Calculated properties

r2SCAN with HSE06 band edges run on lanthanum copper oxysulfide (LaCuOS) (space group P4/nmm), v_La, in the growth that favours it most (remark: further charges may be stable) finished: energy of defect formation with the Fermi level at the gap centre = 0.99 eV
r2SCAN with HSE06 band edges run on Cd2ZnS3 (space group Imm2), Li on Zn's site, in the growth that favours it most finished: energy of defect formation with the Fermi level at the gap centre = 0.28 eV
r2SCAN+rVV10 with HSE06 band edges run on barium hexafluoroarsenate (Ba(AsF6)2) (space group P1), Ge_As, site 1a at 0.9 0.67 0.74, in the growth that favours it most (remark: further charges may be stable) finished: energy of defect formation with the Fermi level at the gap centre = 0.50 eV
r2SCAN+rVV10 with HSE06 band edges run on BSe3Tl3 (space group P2_1/m), v_Se, site 4f at 0.25 0.58 0.17, in the growth that favours it most (remark: further charges may be stable) finished: energy of defect formation with the Fermi level at the gap centre = 2.08 eV